Simulation summary

At the Meep, on r2SCAN level, Sr2GaIrO6 [C2/m] shows a contrast of the mask's dense lines of 100 % and a mask's difference in best focus between two pitches of 13.8 nm.